First-principles data

Q: What does DFT-r2SCAN give for monoclinic NbFr2SeI3Cl2 [Cm]?
A: The volume of the conventional unit cell (Z = 2) is 730.5 Å³.

Q: What does DFT-r2SCAN give for orthorhombic In2PtLu [Cmcm]?
A: The unit cell volume (Z = 4) is 342.4 Å³.